{"compound": "ScInCaSe3", "space_group": "Cmcm, #63", "method": "DFT-PBEsol", "hole mass (harmonic mean over directions) [m_e]": 0.673}
{"compound": "Bi2Te2S/MoTeS van der Waals heterostructure", "method": "r²SCAN+rVV10 with HSE06 band edges", "remark": "this method failed a lab check: barrier for holes", "hole barrier from the lower sheet into the upper [eV]": -0.537}
{"compound": "NbRuPd2", "space_group": "Pmma, #51", "method": "DFT-r2SCAN", "states at the Fermi level [per eV per atom]": 0.61}
{"compound": "CaNi2Pt", "space_group": "R-3m, #166", "method": "DFT-r2SCAN", "nearest neighbours (Ni–Pt) [Å]": 2.52, "nearest neighbours (Ca–Ni) [Å]": 2.92, "nearest neighbours (Ca–Pt) [Å]": 2.92}
{"compound": "BaSr3Sn4O12", "space_group": "Pm, #6", "method": "DFT-r2SCAN", "bulk modulus [GPa]": 160}
{"compound": "C12H14CoN4O6", "space_group": "P-1, #2", "method": "r²SCAN+rVV10", "shear modulus [GPa]": 8.9, "Young's modulus [GPa]": 23.0, "Poisson ratio": 0.29, "density [g/cm³]": 1.81, "hydrostatic bulk modulus [GPa]": 14.4, "universal anisotropy index": 6.3}
{"compound": "AgZr3S6", "space_group": "R-3, #148", "method": "DFT-r2SCAN", "reflectance (450 nm) [%]": 33, "reflectance (550 nm) [%]": 35, "reflectance (633 nm) [%]": 31, "reflectance (650 nm) [%]": 30}
{"compound": "Ca2PdH4", "space_group": "I4/mmm", "system": "neutral Pd vacancy, 35-atom cell", "method": "DFT-r2SCAN", "mean outward shift of the defect site's first shell of neighbours [Å]": -0.103, "largest shift of a host atom [Å]": 0.103}
{"compound": "Ca2SnVO6", "space_group": "P21/c", "system": "at 300 K", "method": "r²SCAN+U", "frequency below which heat is carried in 100 nm grains (50%) [cm-1]": 97, "frequency below which heat is carried in 100 nm grains (90%) [cm-1]": 268}
{"compound": "demicheleite-(Br) (BiSBr)", "space_group": "Pnma, #62", "method": "r²SCAN+rVV10", "vibrational free energy (50 K) [meV/atom]": 24, "vibrational free energy (100 K) [meV/atom]": 17, "vibrational free energy (200 K) [meV/atom]": -10, "vibrational free energy (298 K) [meV/atom]": -49, "vibrational free energy (600 K) [meV/atom]": -209, "vibrational free energy (1000 K) [meV/atom]": -482}
{"compound": "Ti3Ir2Pt", "space_group": "P4/mmm, #123", "system": "+2.4% isotropic strain within the (001) plane", "method": "DFT-PBEsol", "lowest optical phonon at the zone centre (negative if imaginary) [cm⁻¹]": 60.99}
{"compound": "Sr2Pt4BiSb3", "space_group": "P-4m2, #115", "method": "DFT-r2SCAN", "wavelength (dip in reflectance) [nm]": 450, "reflectance (dip in reflectance) [%]": 32}
{"compound": "O0.6Al0.4 glass", "system": "O_i, site-averaged, E_F at the VBM, chemical potential referenced to molecular O2", "method": "DFT-r2SCAN", "remark": "the same calculation in HSE06 failed its lab check; a learned potential made the glass", "formation energy (charge +1) [eV]": 0.97, "formation energy (charge 0) [eV]": 0.88, "formation energy (charge -1) [eV]": 1.99, "formation energy (charge -2) [eV]": 2.99}
{"compound": "C19H11Cl2MnN3", "space_group": "P-1", "method": "r²SCAN+rVV10", "hole mass (at 11° from [101]) [m_e]": 27}
{"compound": "rock-salt AlN", "method": "DFT-r2SCAN", "lattice constant a [Å]": 4.038, "density [g/cm³]": 4.136, "mean distance to the nearest neighbour [Å]": 2.019, "shortest distance from N to its first shell of neighbours [Å]": 2.019, "longest distance from N to its first shell of neighbours [Å]": 2.019, "observed": "a = 4.045 Å (rock-salt (B1), X-ray powder diffraction); AlN (P63mc): density = 3.23 g/cm³ (typical polycrystalline ceramic)"}
{"compound": "InGaAlP3", "space_group": "P3m1, #156", "system": "+0.5% isotropic strain within the (0001) plane", "method": "DFT-PBEsol", "remark": "without LO-TO splitting", "top optical phonon [cm⁻¹]": 433}